{"formula": "Pn-3m Cu2O(110) on P42/mnm GeO2(100)", "xc": "r2SCAN+rVV10", "shortest distance across [Å]": 1.87, "interface dipole [eV]": -1.21}
{"formula": "Sm2CoScO6", "sg": "P21/c", "xc": "r2SCAN+U", "remark": "4f levels left out", "energy above hull [meV/atom]": 1, "density [g/cm³]": 7.20}
{"formula": "Co3NiZr4", "sg": "Pmm2, no. 25", "xc": "r2SCAN", "net moment [μB per atom]": 0.04}
{"formula": "Cl3InZn", "sg": "P1, no. 1", "xc": "r2SCAN+rVV10", "energy above hull [meV/atom]": 11, "cohesive energy [eV/atom]": 2.90, "density [g/cm³]": 3.61}
{"formula": "GeRhTe", "sg": "Pbca, no. 61", "case": "substitutional Se impurity at the Te site, under the most favorable growth conditions for the defect", "xc": "r2SCAN with HSE06 band edges", "formation energy with Fermi level in mid gap [eV]": 0.15}
{"formula": "TmHBrCl", "sg": "P63mc", "xc": "r2SCAN+rVV10", "electron mass (in the ab plane) [m_e]": 1.3, "electron mass (along c) [m_e]": 1.1}
{"formula": "Ga2B4AsSb5", "sg": "Pmm2", "xc": "MACE-MPA-0 (machine-learned potential)", "lowest optical phonon at the zone centre (negative if imaginary) [cm⁻¹]": 51.76}
{"formula": "AuCa4Pt", "sg": "C2/c, no. 15", "xc": "r2SCAN", "unscreened plasma energy of free electrons [eV]": 2.99, "least unscreened plasma energy over polarisations [eV]": 2.53, "lowest plasmon [eV]": 9.24, "plasmonic quality −ε1/ε2 at 633 nm": 1.0, "sunlight absorbed by an opaque piece [%]": 34, "daylight through a 10 nm film [%]": 47}